* (11-1)-oriented SrP2 surface [P21/c], terminated by P over P, Sr and P, from the bulk band edges: HSE surface EA 2.54 eV
* C4H6N2S2Ge [Pmmn]: HSE06+D3 atomic volume 14.0 Å3/atom
* La2PdZn4Ga3 [P-4m2]: r²SCAN magnitude of CQ(Pd) 158 MHz, maximum palladium nuclear quadrupole resonance (NQR) frequency 47.5 MHz
* PbCuAsS3 [Pmn21]: r²SCAN with spin–orbit coupling VB spin splitting 0.00 meV, valence-band spin-splitting strength αv 0.11 eV Å, conduction band spin-splitting energy 260 meV, spin-splitting parameter α of the conduction band 1.2 eV Å